[r2SCAN+rVV10 with HSE06 band edges] Cmcm YGe(001) on P4/nmm CaHBr(001) (remark: this method failed a lab check: a barrier's change between two metals on one substrate): E_c − E_F at the interface = 0.62 eV, E_F − E_v at the interface = 4.54 eV
[HSE06] In_Si at the Y3Si5(0001)/Si(111) interface, 1.3×10¹⁴ per cm² (remark: a nearly equal site gives another shift; an idealized interface; the same calculation in r2SCAN failed its lab check): electron barrier height = 0.44 eV, barrier height for hole injection from the contact = 0.71 eV
[r2SCAN with HSE06 band edges] ZrSi/Si(111) interface, with Se segregated at the interface (remark: this method failed its lab check): E_c − E_F at the interface = 0.36 eV, E_F − E_v at the interface = 0.76 eV
[r2SCAN with HSE06 band edges] V2C/ZnTe(110) interface (remark: this method failed its lab check): E_c − E_F at the interface = 0.88 eV, E_F − E_v at the interface = 1.08 eV
[r2SCAN with HSE06 band edges] Er5Ga3/6H-SiC(0001) interface (remark: this method failed its lab check; 4f levels left out): E_c − E_F at the interface = 0.66 eV, E_F − E_v at the interface = 2.24 eV
[r2SCAN with hybrid band edges] amorphous CaTiO3 on GaN (remark: a learned potential made the glass; this method failed a lab check: barrier for electrons): conduction band offset (CBO, the insulator relative to the semiconductor) = 1.374 eV
[r2SCAN with HSE06 band edges] Zr on InAs(001) (remark: this method failed a lab check: a barrier's change between two contacts on one III–V crystal; this method failed a lab check: a barrier's change between two nitrides or other such compounds on Si or Ge): E_c − E_F at the interface = -0.428 eV, E_F − E_v at the interface = 0.678 eV
[r2SCAN+rVV10 with HSE06 band edges] Im-3m Nb(110) on Pbcn MgNb2O6(100) (remark: this method failed a lab check: a barrier's change between two metals on one substrate): E_c − E_F at the interface = 0.76 eV, E_F − E_v at the interface = 4.42 eV